| crystal | symmetry | method | remark | result |
|---|---|---|---|---|
| Co₂PtPdSi₄ | Pm | LDA | - | unit cell volume 102.1 Å³; number of atoms in the cell 8; volume per atom 12.76 Å³ |
| Hf₄GaC₂S | P-6m2 | r2SCAN | - | unit cell volume 124.4 Å³; number of atoms in the cell 8 |
| V₃PdCu₃In | P4mm | revPBE | - | unit cell volume 116.5 Å³; number of formula units Z 1 |
| Zr3Ge3N8 | C2 | SevenNet-l3i5 (machine-learned potential) | - | unit cell volume 365.2 Å³; number of formula units Z 2 |
| La₃Te₂I₅ | P2₁/m | r2SCAN | - | unit cell volume 837.2 Å³; number of atoms in the cell 20 |
| 1T-TiS₂ | - | GFN1-xTB (tight binding) | doubtful: it relaxed to a cell whose proportions differ from the given one's by over 8% | unit cell volume (Z = 1) 51.96 Å³ |
| Hg₂Cd₃Se₃Te₂ | R3m | PBEsol | - | unit cell volume (hexagonal axes) 924.4 Å³; number of formula units Z 3 |
| monoclinic SrAl₂O₄ | - | RPBE | - | unit cell volume 409.9 Å³; number of atoms in the cell 28; volume per atom 14.64 Å³ |
| YAl2N3 | Immm | PBE | - | unit cell volume 129.5 Å³; number of atoms in the cell 12; volume per atom 10.79 Å³ |
| BaAg₂AlS₄ | I222 | r2SCAN | - | unit cell volume 366.7 Å³; number of atoms in the cell 16 |
| CaMoS₂Cl | I-4m2 | LDA | - | unit cell volume 227.6 Å³; number of formula units Z 2 |
| CaSn₂Se₃ | P-3m1 | r2SCAN | - | unit cell volume (6 atoms) 163.9 Å³; volume per atom 27.31 Å³ |
| Na₂LiN₃C₃O₃ | Cm | PBE | - | unit cell volume (24 atoms) 334.2 Å³ |
| EuZn₂PAs | P3m1 | PBEsol | - | unit cell volume 98.87 Å³; number of atoms in the cell 5 |
| B1 CdSe | - | PBEsol | - | unit cell volume (8 atoms) 179.0 Å³; volume per atom 22.37 Å³ |
| BaHfWO₆ | P-1 | r2SCAN | - | unit cell volume (72 atoms) 1071 Å³ |